Calculated properties

At the r2SCAN+rVV10 level, the HfSeS/MoSSe vdW heterojunction shows a binding energy between the layers of 15.56 meV/Å^2, an interlayer spacing of 3.47 angstrom and an interface dipole Δ of 0.035 eV.
According to r2SCAN+rVV10, the PbI₂/PtO₂ vdW heterojunction has a binding energy between the layers of 11.49 meV/Å^2 and an interlayer spacing of 3.168 angstrom.
According to r2SCAN+rVV10, the Cu₂WS₄/HfS₂ vdW heterojunction has a binding energy between the layers of 12.4 meV/Å^2, an interlayer spacing of 3.25 angstrom and an interface dipole Δ of -0.0457 eV.